* rhombohedral Ge₃Hf₃N₈ in R3̄m, rhombohedral: mBEEF conventional cell volume (hexagonal axes, Z = 3) 483.5 Å³, volume per atom 11.51 Å³
* Pb4SSe2Te in R3m: r2SCAN-L conventional cell volume (hexagonal axes, 24 atoms) 724.4 Å³